Simulation summary

Task: estimate the r²SCAN+D3(BJ) result for CS2 in P42/mnm.
Answer: cell volume 161.5 Å³ and number of formula units Z 2

Q: What does MACE-MPA-0+D3(BJ) (machine-learned potential) give for Ga2AlAs3 in I-4m2?
A: The volume of the unit cell (Z = 2) is 273.9 Å³.

Task: estimate the DFT (PBEsol) result for In2ScB2N5 in R3m.
Answer: conventional cell volume (hexagonal axes, Z = 3) 337.7 Å³

Task: estimate the r2SCAN meta-GGA result for Y2Ni4RhGe3 in P-4m2, tetragonal.
Answer: cell volume 157.1 Å³, number of formula units Z 1 and volume per atom 15.71 Å³

Q: What does vdW-DF-cx give for CaO2 in I4/mmm, tetragonal?
A: The unit-cell volume (6 atoms) is 72.79 Å³.

Q: What does PET-MAD-S 1.6+D3(BJ) (machine-learned potential) give for K6Au2IBr3 in C2, monoclinic?
A: The cell volume V is 874.7 Å³, the number of formula units Z is 2 and the volume per atom is 36.45 Å³.

Task: estimate the r2SCAN meta-GGA result for La2Cu6Al11 in R-3m, rhombohedral.
Answer: unit cell volume (hexagonal axes) 930.2 Å³ and number of formula units Z 3

Q: What does r2SCAN meta-GGA give for Sr4Ir4Ga2SiGe in I4mm?
A: The volume of the conventional unit cell is 559.9 Å³ and the number of atoms in the cell is 24.

Q: What does DFT (PBEsol) give for TiNiGe2 in Pmn21, orthorhombic?
A: The unit-cell volume (Z = 2) is 114.5 Å³.

Q: What does DFT (PBEsol) give for V4N in Pm-3m, cubic?
A: The unit cell volume (5 atoms) is 58.59 Å³.

Task: estimate the r2SCAN meta-GGA result for YSn in P21/m, monoclinic.
Answer: unit-cell volume (4 atoms) 110.2 Å³

Q: What does DFT (PBEsol) give for In2Ga2PSb3 in R-3m, rhombohedral?
A: The unit cell volume (hexagonal axes) is 563.4 Å³ and the number of formula units Z is 3.

Task: estimate the r2SCAN meta-GGA result for Na4Al3Si3O12(O2) in C2, monoclinic.
Answer: unit cell volume (48 atoms) 683.0 Å³ and volume per atom 14.23 Å³

Task: estimate the r2SCAN meta-GGA result for K2AgSbS3 in P213.
Answer: unit cell volume 795.2 Å³ and number of formula units Z 4

Task: estimate the MS-PBEl result for Ti2NiH2 in I4/mmm.
Answer: unit cell volume (Z = 2) 96.94 Å³ and volume per atom 9.694 Å³

Q: What does r2SCAN meta-GGA give for La4InSnGe4 in P4/m, tetragonal?
A: The unit cell volume (Z = 1) is 265.6 Å³.

Q: What does r2SCAN meta-GGA give for Mg14CdSb in P-6m2, hexagonal?
A: The unit cell volume (Z = 1) is 355.3 Å³.

Task: estimate the DFT (PBE) result for Mg3Cd5Te8 in Pm, monoclinic.
Answer: unit cell volume 568.9 Å³ and number of formula units Z 1

Task: estimate the r2SCAN meta-GGA result for CaAg2Au8 in C2/m, monoclinic.
Answer: volume of the conventional unit cell 400.0 Å³ and number of formula units Z 2

Q: What does rMS-RPBEl give for CoRhNi4Zn2C2 in I4/mmm, tetragonal?
A: The volume of the unit cell (20 atoms) is 217.3 Å³.

Q: What does r2SCAN meta-GGA give for Ni3Ag3Sn2 in P4mm, tetragonal?
A: The volume of the conventional unit cell is 125.0 Å³, the number of formula units Z is 1 and the volume per atom is 15.63 Å³.

Task: estimate the r²SCAN+D3(BJ) result for zincblende InP.
Answer: volume of the unit cell 202.9 Å³, number of formula units Z 4 and volume per atom 25.36 Å³

Q: What does r²SCAN+rVV10 give for Ag2InAlTe4 in I-4, tetragonal?
A: The unit cell volume is 509.1 Å³, the number of atoms in the cell is 16 and the volume per atom is 31.82 Å³.

Q: What does HSE06 hybrid DFT give for ZrNiPdSi2 in I-4m2, tetragonal?
A: The unit-cell volume (10 atoms) is 146.3 Å³.